Simulation summary

According to r²SCAN, Sc₄CoPd₂Zn (R3̄m, #166) has a density of states within about 0.2 eV of the Fermi level of 0.570 states/eV per atom.
At the r²SCAN level, NaCuO (I4/mmm, #139) shows a mean Bader basin volume (Na) of 8.7 Å³, a mean Bader basin volume (Cu) of 21.1 Å³ and a mean Bader basin volume (O) of 14.8 Å³.
At the r2SCAN+rVV10 level, Fm-3m Ni(110) on I4/mcm Mo5Ge3(110) shows a work of separation of 4.74 J/m², a shortest distance across of 2.24 Å and a contact potential of -0.201 eV.
According to r2SCAN+rVV10, CmAt₃ (R3̄, #148) has a sizes of spin moments (with spin-orbit coupling, Cm) of 6.69 μB.